Simulation summary

We ran r2SCAN+rVV10 on K₃LaY₂Te₆ (C2/m) and found that its convex hull distance ΔE_hull is 4 meV/atom, its atomisation energy per atom is 4.25 eV atom⁻¹, its mass density is 4.60 g cm⁻³ and its E_form (SOC) is -1.680 eV atom⁻¹.

When n-type carriers in rubidium hexafluoronickelate(IV) (Rb₂NiF₆) (Fm3̄m) is calculated with HSE06+SOC, the maximum S²σ/τ at 300 K is 13 ×10¹⁰ W/(m K² s), the maximum S²σ/τ at 600 K is 15 ×10¹⁰ W/(m K² s) and the maximum S²σ/τ at 900 K is 13 ×10¹⁰ W/(m K² s).